[PBE0] theta-Al2O3 (C2/m), Mg on Al's site next to a vacancy of Al (remark: Mg_Al–v_Al(-3) may not be converged; Mg_Al–v_Al can rearrange into a lower defect): (2-/3-) CTL above the VBM = 2.54 eV
[r2SCAN+rVV10] Sr2MgAg3Bi4 (P-4m2): average Bader charge of Sr = 1.45 e, average Bader charge of Mg = 1.52 e, average Bader charge of Ag = -0.35 e, average Bader charge of Bi = -0.84 e
[r²SCAN] YbPd (Pm-3m): ħω_p (intraband, unscreened) = 3.83 eV, lowest bulk plasmon energy = 10.93 eV, −ε1/ε2 at 633 nm = 1.1, solar absorptance at zero transmittance = 34 %, visible light transmittance of a 10 nm film = 41 %, average interband contribution to Im(ε) in the 800–2500 nm range = 41
[HSE06] stannite Cu2HgGeS4: calculated band gap = 1.09 eV [experiment: Cu2HgGeS4 (high-temperature orthorhombic, Pmn21): band gap 1.6 eV]
[HSE06 with spin–orbit coupling] ZrP2 (Pnma), electron transport: thermopower at 600 K for a doping level of 1e+18 cm⁻³ = -4 μV/K, thermopower at 600 K for a doping level of 1e+19 cm⁻³ = -4 μV/K, thermopower at 600 K for a doping level of 1e+21 cm⁻³ = -9 μV/K
[r²SCAN] RhPt3B2 (Pm): n(Rh 4d) per atom summed over filled states = 8.3, mean energy of the filled rhodium 4d states measured from the Fermi level = -2.86 eV, n(Pt 5d) per atom summed over filled states = 8.9, mean energy of the filled platinum 5d states measured from the Fermi level = -3.99 eV, n(B 2p) per atom summed over filled states = 2.5, mean energy of the filled boron 2p states measured from the Fermi level = -5.54 eV
[r²SCAN] Ta5Mo4Co (P4/mmm) (remark: the magnetic order is undecided): net magnetic moment μ = 0.12 μB per atom
[r²SCAN] MgV2O6 (P-1): shear elastic modulus = 53 GPa, modulus of elasticity in tension = 134 GPa